* monoclinic iron nickel carbide (Fe3Ni3C2) (C2), uniaxial [001] strain of -1.5%: PBEsol longest distance from Fe to its first shell of neighbours 1.885 Å, mean transverse strain 0.529 %